Simulation summary

Compound & Space group & Method & Remark & Result \\
\hline
OsPt3Si4 & Pm & DFT-r2SCAN & - & unit cell volume (Z = 1) 118.4 Å³ \\
CuYTe2 & P3m1, No. 156 & r2SCAN+rVV10 & - & unit cell volume 110.9 Å³; number of formula units Z 1 \\
Al4P3As & P3m1, No. 156 & GFN1-xTB (tight binding) & - & unit cell volume 171.7 Å³; number of formula units Z 1 \\
AlMg2AgS4 & I-42m, No. 121 & DFT-r2SCAN & - & unit cell volume 351.7 Å³; number of formula units Z 2 \\
SnGeSSe3 & P3m1 & SevenNet-0+D3(BJ) (machine-learned potential) & - & unit cell volume 285.1 Å³; number of atoms in the cell 12 \\
AlLa & Cmcm, No. 63 & HSE06+D3 & - & unit cell volume 398.2 Å³; number of formula units Z 8; volume per atom 24.89 Å³ \\
rock-salt CrN & Fm-3m, No. 225 & DFT-PBEsol & not the ground state & unit cell volume 66.83 Å³; number of formula units Z 4 \\
ordered Ta1.5Nb0.5S5 & P1, No. 1 & DFT-PBEsol & - & unit cell volume (14 atoms) 285.6 Å³ \\
Ga8CuSc2 & P4/mmm, No. 123 & DFT-r2SCAN & - & unit cell volume (11 atoms) 184.0 Å³ \\
Sn2La5O12 & C2/m, No. 12 & DFT-r2SCAN & - & unit cell volume 602.7 Å³; number of formula units Z 2; volume per atom 15.86 Å³ \\
SnCuO2 & P4/nmm, No. 129 & DFT-PBEsol & - & unit cell volume 126.3 Å³; number of atoms in the cell 8 \\
epsilon-TiO & - & AM05+U & - & unit cell volume (6 atoms) 63.56 Å³ \\
MnCdO3 & I4/mcm, No. 140 & MACE-MPA-0 (machine-learned potential) & not the ground state & unit cell volume 218.0 Å³; number of atoms in the cell 20; volume per atom 10.90 Å³ \\
TaNbGe & I4/mmm, No. 139 & HSE12s & - & unit cell volume 205.8 Å³; number of formula units Z 4 \\
Na3Ba3SbBi2 & P-62m, No. 189 & WC & - & unit cell volume 321.1 Å³; number of formula units Z 1 \\
half-Heusler NiLuSb & F-43m, No. 216 & AM05 & - & unit cell volume (12 atoms) 234.3 Å³ \\
Na3MoCl6 & P-31c & DFT-PBE & - & unit cell volume (Z = 2) 520.8 Å³; volume per atom 26.04 Å³ \\
Pd3Co3Mn2 & P-4m2, No. 115 & DFT-PBE & - & unit cell volume (Z = 1) 107.4 Å³ \\
SnFeHf & P-62m, No. 189 & DFT-r2SCAN & - & unit cell volume (9 atoms) 159.4 Å³ \\
SrO & P42/mnm & DFT-r2SCAN & doubtful: two programs disagree under PBEsol & unit cell volume (Z = 4) 181.8 Å³ \\
RhSc2 & I4/mmm, No. 139 & DFT-r2SCAN & - & unit cell volume (Z = 2) 116.2 Å³ \\
TiNi8GeSi6 & R3, No. 146 & SevenNet-0 (machine-learned potential) & - & unit cell volume (hexagonal axes) 568.5 Å³; number of formula units Z 3 \\
PdPt2CaSr3 & R3m, No. 160 & r2SCAN+SOC & - & unit cell volume (hexagonal axes) 571.1 Å³; number of formula units Z 3 \\
Sc2Te3 & R-3, No. 148 & DFT-r2SCAN & - & unit cell volume (hexagonal axes) 917.7 Å³; number of atoms in the cell 30 \\
RuRe5N2 & Pmc2_1, No. 26 & DFT-r2SCAN & - & unit cell volume 193.3 Å³; number of formula units Z 2 \\
TlLiK2Cl6 & Fm-3m, No. 225 & DFT-PBEsol & - & unit cell volume (Z = 4) 1043 Å³ \\
In6PAs5 & P3m1, No. 156 & DFT-r2SCAN & - & unit cell volume (Z = 1) 336.0 Å³ \\
AlAgKF6 & C2, No. 5 & DFT-PBEsol & - & unit cell volume 285.7 Å³; number of atoms in the cell 18 \\
CoK2CsH6 & R-3, No. 148 & DFT-r2SCAN & - & unit cell volume (hexagonal axes) 462.6 Å³; number of formula units Z 3; volume per atom 15.42 Å³ \\
FeSi & Pm-3m & DFT-r2SCAN & - & unit cell volume (Z = 1) 20.31 Å³; volume per atom 10.16 Å³ \\
Sc2AsSe & Pmmn, No. 59 & DFT-r2SCAN & - & unit cell volume (8 atoms) 164.0 Å³ \\
BiCdO2Cl & P2_1/m, No. 11 & PBE+D3(BJ) & - & unit cell volume 190.6 Å³; number of formula units Z 2 \\